{"formula": "monoclinic Tl2Bi2TeSe3", "sg": "Cm", "xc": "GGA-PBE", "enthalpy of formation [eV/atom]": -0.41}
{"formula": "CoMn2OsO6", "sg": "P1", "xc": "r²SCAN+U", "density ρ [g/cm3]": 7.01, "decomposition energy (negative if stable) [meV per atom]": 43}
{"formula": "tetragonal LiBCl4", "sg": "I-4", "xc": "r²SCAN+rVV10", "net magnetic moment μ [Bohr magnetons per atom]": 0.00}
{"formula": "rhombohedral LiNbCl6", "sg": "R-3", "xc": "r²SCAN+D4", "net magnetic moment μ [Bohr magnetons per atom]": 0.00}